Task: estimate the vdW-DF2 result for HfTiSnS6 (space group R3).
Answer: formation energy -1.25 eV atom⁻¹

Q: What does r2SCAN+rVV10 give for Rb3PaPu2Te6 (space group No. 12)?
A: The formation energy is -1.38 eV atom⁻¹.

Task: estimate the LDA result for NaAg2InCl6 (space group No. 146) (remark: doubtful: it includes the strain energy of another functional's geometry).
Answer: formation energy -1.17 eV atom⁻¹

Q: What does r2SCAN+rVV10 give for Rb3ErY2S6 (space group No. 12)?
A: The formation energy is -2.18 eV atom⁻¹.